Simulation summary

Compound  Symmetry  System  Functional  Remark  Result
PdHo₂BaO₅(101) slab  P4/mbm  terminated by Ho over O, from the bulk band edges  HSE06  4f levels left out  surface ionisation energy 4.87 eV
NaMoSi2O6  C2/c  (11-1) surface  r2SCAN  -  surface ionisation energy 4.54 eV
Te₂As₂S  P1̄  nanosheet, 1 layer  r2SCAN+D3(BJ)-ATM  -  surface ionisation energy 5.28 eV
ordered BaZr₀.₁₂₅Ti₀.₈₇₅O₃(100) slab  I4mm  terminated by ZrTi₇O₁₆ over Ba₈O₈, from the bulk band edges  r2SCAN  -  surface ionisation energy 6.60 eV
Sr3Al2N4  Pnna  (010) surface, ending in half a plane of SrAl over N, from the bulk band edges  HSE06  -  surface ionisation energy 2.07 eV
ReBa₂LiN₄(001) slab  P2₁/m  terminated by Ba over LiN, from the bulk band edges  HSE06  -  surface ionisation energy 3.61 eV
Cs3In2Br9  P63/mmc  (10-10) surface, ending in half a plane of Cs over Br, from the bulk band edges  r2SCAN+rVV10  -  surface ionisation energy 6.36 eV
Nb₂Mg₂CuO₈(100) slab  C2/c  -  r2SCAN  -  surface ionisation energy 6.59 eV
CuMg2InS4  Pmn21  (110) surface  r2SCAN  -  surface ionisation energy 5.35 eV
Pb4SnS4Te  R3m  (11-20) surface, 8.5 Å film  r2SCAN  -  surface ionisation energy 4.52 eV
Zn2SiSe4  I-4  (100) surface  r2SCAN+rVV10  -  surface ionisation energy 5.58 eV
PdMgO₃(112̄0) slab  R3c  terminated by O over 2 O, from the bulk band edges  HSE06  -  surface ionisation energy 8.27 eV
Ga₄CdBaO₈(0001) slab  P3̄1m  -  r2SCAN  -  surface ionisation energy 5.62 eV
Sn₃Ti₂O₁₀(010) slab  Cmm2  -  r2SCAN  -  surface ionisation energy 7.80 eV
LaSe₂(001) slab  P2₁/c  8.4 Å film  PBEsol  -  surface ionisation energy 4.91 eV
Ga₆Te₅Se  Cm  nanosheet, 2 layers  HSE06+D3  doubtful  surface ionisation energy 5.33 eV
HfSe2S  P21/m  (10-1) surface, ending in S over 2 Se, from the bulk band edges  r2SCAN+rVV10  -  surface ionisation energy 5.46 eV
Ir₃LaSi₇(112̄3) slab  R3̄c  terminated by Si over 2 Si, from the bulk band edges  HSE06  -  surface ionisation energy 4.44 eV
M'-TaYbO₄(001) slab  -  terminated by half a layer of O over O, YbTa, O and 2 O, from the bulk band edges  r2SCAN  -  surface ionisation energy 7.84 eV
TiMn₂Se₄(010) slab  Cm  5.2 Å film  HSE06  -  surface ionisation energy 5.89 eV
cubic antiperovskite Mg₃SbN(100) slab  -  -  r2SCAN  -  surface ionisation energy 4.82 eV
alpha-MoZnO₄(010) slab  -  terminated by O over 2 O and Mo, from the bulk band edges  HSE06  -  surface ionisation energy 9.70 eV
Zn₂P₂S₆(010) slab  C2/m  terminated by ZnS₂ over P₂S₂, from the bulk band edges  HSE06  -  surface ionisation energy 6.45 eV
spinel In₂MgS₄(100) slab  -  terminated by half a layer of Mg over In₂S₄, from the bulk band edges  r2SCAN  -  surface ionisation energy 6.61 eV
ordered MgSe₀.₅Te₀.₅(112̄0) slab  P3m1  11.0 Å film  PBEsol  -  surface ionisation energy 5.87 eV
ZnS2  Pa-3  (100) surface, ending in S over Zn, from the bulk band edges  HSE06  -  surface ionisation energy 5.69 eV
TiCu₄Se₄(101) slab  I4̄2m  terminated by half a layer of Cu over Se, Cu, Se and CuTi, from the bulk band edges  r2SCAN  -  surface ionisation energy 4.87 eV
CuMgAs  -  (112̄0)-oriented film, about 8 Å thick (on the ordered crystal's own axes)  HSEsol+SOC  doubtful: this k-mesh is coarse for a metal  ionisation energy 4.67 eV
Cu₃Sr₂O₄Cl₂(103) slab  I4/mmm  terminated by half a layer of Cu over O₂Cl, from the bulk band edges  r2SCAN  -  surface ionisation energy 4.26 eV
ZrPt2Se5Te  Cm  sheet, 3 layers  HSEsol  doubtful  surface ionisation energy 5.26 eV
antiperovskite AuK₃O(100) slab  -  terminated by half a layer of KAu over K₂O, from the bulk band edges  HSE06  -  surface ionisation energy 3.19 eV
Sr2FeO3F  P4/nmm  (100) surface, ending in Sr2FeO3F over Sr2FeO3F, from the bulk band edges  HSE06  -  surface ionisation energy 4.63 eV